r²SCAN+U gives VBaF6 (space group P-1) a net moment of 0.12 μB per atom. DFT-r2SCAN gives Ga4Zn3CuBa2 (space group P-4m2) an interband ε2 (0.5 eV) of 46, an interband ε2 (0.75 eV) of 27, an interband ε2 (1 eV) of 21, an interband ε2 (1.25 eV) of 29, an interband ε2 (1.5 eV) of 25 and an interband ε2 (2 eV) of 14. DFT-r2SCAN predicts that AlPtNiTi (space group F-43m) has a mean Bader charge (Ti) of 1.53 e, a mean Bader charge (Ni) of -0.78 e, a mean Bader charge (Pt) of -2.57 e and a mean Bader charge (Al) of 1.82 e. WC predicts that AgRe2 (space group Fmmm) has a density of states within about 0.2 eV of the Fermi level of 0.628 states/eV per atom and a mean Fermi velocity of 6.601 10⁵ m/s. r²SCAN+U predicts that Fe19Zn4O32 (space group Cm) has a theoretical least direct gap of 0.57 eV. rVV10 gives MoBr6 (space group R-3) (at 4 GPa) (remark: without LO-TO splitting) a top optical phonon of 233 cm⁻¹. r²SCAN+rVV10 gives Cu (111) [Fm-3m] on a PdCu3 (111) [Pm-3m] substrate a work of separation of 3.77 J/m², a shortest distance across of 2.51 Å and a contact potential of -0.141 eV. DFT-r2SCAN predicts that wurtzite AlN (space group P6_3mc) (under biaxial strain of -2.25% in the (11-20) plane) has an energy relative to the unstrained cell of 13.90 meV/atom and a mean in-plane stress, positive in tension of -9.475 GPa. DFT-r2SCAN gives Pd2SrF8 (space group C2/m) a net moment of 0.00 μB per atom. r²SCAN+rVV10 predicts that TlSc3O (space group Pm-3m) has a density of 6.84 g/cm³, an energy above competing phases of -24 meV/atom, a cohesive energy of 5.15 eV/atom and a states at Fermi level of 0.60 per eV per atom. HSE06+D3 predicts that hexagonal close-packed Ar (at 8 GPa) has a lowest optical phonon at the zone centre (negative if imaginary) of 83.35 cm⁻¹. DFT-PBEsol predicts that a substitutional Eu impurity at the Y site (site 2 of 4) in Y4Ba3O9 (space group R3) (sublattice concentration 1/8) has a lattice constant a of 6.060 Å, a lattice constant c of 25.34 Å, a mean distance from the doped site to its 6 nearest neighbours of 2.358 Å and a change in volume per atom of 0.630 %. When Cs2HgSn3S8 (P212121) is measured, the density is 4.231 g/cm³ (orthorhombic, calculated from X-ray cell). r²SCAN+rVV10 predicts that Cs2HgSn3S8 (space group P212121) has an energy above hull of 3 meV/atom, a cohesive energy of 3.42 eV/atom, a density of 4.25 g/cm³ and a formation energy with spin-orbit coupling of -0.752 eV/atom. DFT-r2SCAN gives PbAs2O6 (space group P-31m) a highest phonon frequency of 759 cm-1, a highest longitudinal phonon frequency at gamma of 756 cm-1, a mean phonon frequency of 405 cm-1, a Debye temperature of the mean phonon frequency of 777 K, a widest phonon gap of 16 cm-1 and a zero point energy of 75.3 meV/atom. r²SCAN+rVV10 predicts that Li2C2N8·2H2O (space group P-1) (300 K) has an isochoric heat capacity of 1.96 MJ/(m³ K). HSE06 with spin-orbit coupling gives TaSe3 (space group P21/m) a band gap by HSE06 with spin-orbit coupling of 0.00 eV, an inversion energy by HSE06 (negative if inverted) of -0.17 eV and a topological band gap by HSE06 of 0.00 eV. DFT-r2SCAN predicts that Ta3HfC4 (space group Pm-3m) has a phonon energy below which half of the resistivity at 77 K lies of 12 meV. DFT-r2SCAN gives Cu2HoGe2 (space group I4/mmm) an elastic constant (C11) of 193 GPa, an elastic constant (C12) of 62.7 GPa, an elastic constant (C13) of 79.5 GPa, an elastic constant (C33) of 193 GPa, an elastic constant (C44) of 69.9 GPa and an elastic constant (C66) of 52.3 GPa. r²SCAN+rVV10 with HSE06 band edges predicts that CaF2 (111) [Fm-3m] deposited on CaCO3 (0001) [R-3c] has a valence offset (film less substrate) of -2.39 eV and a conduction offset (film less substrate) of -0.03 eV. HSE06 + SOC predicts that hole transport in ordered Cd0.25Zn0.75Se (space group P-4m2) has a Seebeck coefficient at 900 K (doping 1e+18 per cm³) of 661 μV/K, a Seebeck coefficient at 900 K (doping 1e+19 per cm³) of 464 μV/K, a Seebeck coefficient at 900 K (doping 1e+20 per cm³) of 272 μV/K and a Seebeck coefficient at 900 K (doping 1e+21 per cm³) of 111 μV/K. PBEsol+D3(BJ) predicts that Sr4Al6O12Te (space group I-43m) has a theoretical smallest direct gap of 2.767 eV. DFT-HSE06 predicts that ZnFeO5As (space group P2_12_12_1) has a theoretical least direct gap of 3.59 eV. DFT-r2SCAN predicts that Cu2CoSc8 (space group C2/m) has a quadrupole coupling size (Cu) of 21.6 MHz and a highest NQR line (Cu) of 11.1 MHz. DFT-r2SCAN gives GaIn5Mg6 (space group Cmmm) a volume of 22.0 Å³ per atom.